DFT results

According to PET-OMAD-S (machine-learned potential), Ti5Mo3 in P4/mmm has a cell volume of 125.8 Å³ and a number of formula units Z of 1. According to r2SCAN, NbO$_2$ in I4$_1$/amd, no. 141 has a unit cell volume of 141.8 Å³, a number of atoms in the cell of 12 and a volume per atom of 11.82 Å³. According to PBEsol, Na$_3$Zr$_{12}$C$_8$O$_8$ in R$\bar{3}$m, no. 166 has a unit cell volume (hexagonal axes, Z = 3) of 1206 Å³ and a volume per atom of 12.97 Å³. At the r2SCAN level, MgZrAg$_2$ in P4/mmm, no. 123 shows a unit cell volume of 76.16 Å³ and a number of formula units Z of 1. At the PBE level, TlGaBi$_2$ in P4/mmm, no. 123 shows a unit cell volume (4 atoms) of 118.2 Å³. According to PBE, Dy$_{10}$FeGa$_3$ in P6$_3$/mmc, no. 194 has a cell volume V of 731.9 Å³, a number of formula units Z of 2 and a volume per atom of 26.14 Å³. According to optPBE-vdW, Ta$_2$MoWS$_8$ in Pmm2, no. 25 has a conventional cell volume of 235.3 Å³, a number of formula units Z of 1 and a volume per atom of 19.60 Å³. According to PET-MAD-S 1.6 (machine-learned potential), Pb$_3$HgSnS$_5$ in I4mm, no. 107 has a cell volume V of 517.0 Å³, a number of formula units Z of 2 and a volume per atom of 25.85 Å³. According to r2SCAN, Cs$_3$AuCl$_2$ in I4/mmm, no. 139 has a unit-cell volume of 534.5 Å³, a number of atoms in the cell of 12 and a volume per atom of 44.54 Å³. According to r2SCAN, Hf$_2$NbC$_3$ in Pnma, no. 62 has a unit cell volume (24 atoms) of 288.7 Å³. At the r2SCAN level, ThIr$_3$Ga$_2$ in P6/mmm, no. 191 shows a unit cell volume of 104.3 Å³ and a number of formula units Z of 1. At the PBEsol level, Ba2ZnSn in Imm2 shows a unit-cell volume (8 atoms) of 255.5 Å³. At the AM05 level, KGaTe$_2$ in I$\bar{4}$2d, no. 122 shows a unit-cell volume (Z = 4) of 591.3 Å³. At the HSE06 level, LiBiNb$_2$O$_7$ in Aem2, no. 39 shows a unit-cell volume (44 atoms) of 607.2 Å³ and a volume per atom of 13.80 Å³. According to r2SCAN, Hf5ZrC2P2 in Amm2 has a cell volume of 319.8 Å³, a number of atoms in the cell of 20 and a volume per atom of 15.99 Å³. According to r2SCAN+D3(BJ), Ga$_4$BrCl$_3$ in Cm, no. 8 (remark: doubtful: it relaxed to a cell whose proportions differ from the given one's by over 8%) has a cell volume V of 423.8 Å³ and a number of formula units Z of 2. According to r2SCAN, Ti$_5$Ga$_6$ in Immm, no. 71 has a volume of the unit cell of 352.2 Å³ and a number of formula units Z of 2. At the PET-MAD-S 1.6 (machine-learned potential) level, Hf$_2$Y in R$\bar{3}$m, no. 166 shows a volume of the unit cell (hexagonal axes) of 226.1 Å³ and a number of formula units Z of 3. At the HSE06 level, Ca$_2$MgWO$_6$ in I4/m, no. 87 shows a volume of the unit cell of 231.6 Å³ and a number of formula units Z of 2. According to r2SCAN, Cd$_2$SeTe in Pmc2$_1$, no. 26 has a unit-cell volume of 255.6 Å³ and a number of formula units Z of 2. According to LDA, KInS$_3$ in Cmc2$_1$, no. 36 has a unit cell volume of 463.6 Å³, a number of atoms in the cell of 20 and a volume per atom of 23.18 Å³. At the rev-vdW-DF2 level, Zn2AsBr in I-42d shows a volume of the unit cell (Z = 4) of 406.3 Å³. At the PET-MAD-S 1.6 (machine-learned potential) level, ordered Ta$_{0.5}$Nb$_{0.5}$Ru in P4/mmm, no. 123 shows a unit cell volume (4 atoms) of 63.65 Å³. According to r2SCAN, Al$_2$GeO$_4$(OH)$_2$ in C2/c, no. 15 has a unit cell volume of 391.6 Å³ and a number of formula units Z of 4.